potassium sulfide [Fm$\bar{3}$m], holes; r²SCAN + spin-orbit coupling (remark: The holes are so heavy that they may hop rather than move in bands, which the calculation assumes); Seebeck coefficient at 300 K and a carrier concentration of 1e+18 cm⁻³: 885 uV/K; Seebeck coefficient at 300 K and a carrier concentration of 1e+19 cm⁻³: 686 uV/K; Seebeck coefficient at 300 K and a carrier concentration of 1e+20 cm⁻³: 488 uV/K; Seebeck coefficient at 300 K and a carrier concentration of 1e+21 cm⁻³: 293 uV/K